Simulation summary

iridium | r2SCAN meta-GGA | ω_log: 18 meV | coupling-weighted RMS phonon energy: 19 meV | Eliashberg function moment 2∫ω α²F(ω) dω: 150 meV² | energy below which phonons contribute 50% of the EPC constant λ: 18 meV | maximum phonon energy: 24 meV